DFT results

Q: What does DFT (r2SCAN) give for HgBeTe₂ (space group I4̄2d, tetragonal) (temperature: 900, carriers: electrons, doping: 19)?
A: The effective polar-mode energy E_po is 13 meV and the longitudinal (P-wave) modulus fed into AMSET is 82 GPa.